Simulation summary

1. Bi2MnTe4 (space group R-3m): revPBE+D3 (remark: D3 may have made this false) conventional cell volume (hexagonal axes) 623.3 Å³, number of atoms in the cell 21
2. In4PSb3 (space group Pmm2): DFT-PBEsol unit cell volume 257.0 Å³, number of formula units Z 1
3. MgCd2Zn3O6 (space group P31m): DFT-PBE conventional cell volume 164.4 Å³, number of atoms in the cell 12, volume per atom 13.70 Å³
4. RuNiSi4 (space group R-3m): DFT-PBE unit cell volume (hexagonal axes, Z = 3) 260.7 Å³, volume per atom 14.49 Å³
5. GdIn3Ga8F36 (space group P-3): DFT-r2SCAN unit-cell volume 650.9 Å³, number of formula units Z 1, volume per atom 13.56 Å³
6. Sn2BiF (space group P-1): r2SCAN+rVV10 conventional cell volume 912.3 Å³, number of formula units Z 8, volume per atom 28.51 Å³
7. CePd3S4 (space group Pm-3n): DFT-r2SCAN conventional cell volume 304.3 Å³, number of atoms in the cell 16
8. SrNi2Sb2 (space group I4/mmm): DFT-r2SCAN cell volume (Z = 2) 212.7 Å³